brannerite-type CdV2O6, antisite vanadium on the Cd sublattice
functional: r2SCAN with HSE06 band edges
remark: further charges may be stable
emission FWHM at room temperature for electron capture in charge state +2: 0.55 eV

B1 Cd2 F1 O3 (space group Pnma)
functional: r²SCAN
electron effective mass along c: 0.39 m_e
me*[100]: 0.40 m_e
electron m* (∥ b): 0.42 m_e

Au8 Cr1 (space group I4/mmm)
functional: r²SCAN
electronic density of states near the Fermi level (within about 0.2 eV): 0.305 states/eV per atom
spin polarization near the Fermi level: -9.32 %
highest spin magnetic moment among all atomic sites: 3.982 μB

Ni2PtZn2 (space group C2/m)
functional: r²SCAN
size of the Zn NMR quadrupolar coupling CQ: 8.01 MHz
frequency of the uppermost Zn NQR line: 2.37 MHz